First-principles data

RhIr2Cu (C2/m) was studied in DFT (r2SCAN), where its spectral reflectance R(λ) at 450 nm equals 71 %, its spectral reflectance R(λ) at 550 nm equals 75 %, its spectral reflectance R(λ) at 633 nm equals 77 % and its spectral reflectance R(λ) at 650 nm equals 77 %.
Within DFT (r2SCAN), Co4Si6Y (I-42m) is found to have a spectral reflectance R(λ) at 450 nm of 48 %, a spectral reflectance R(λ) at 550 nm of 46 %, a spectral reflectance R(λ) at 633 nm of 45 % and a spectral reflectance R(λ) at 650 nm of 44 %.
Within DFT (r2SCAN), CHf2 (Fd-3m) is found to have a spectral reflectance R(λ) at 450 nm of 44 %, a spectral reflectance R(λ) at 550 nm of 46 %, a spectral reflectance R(λ) at 633 nm of 51 % and a spectral reflectance R(λ) at 650 nm of 51 %.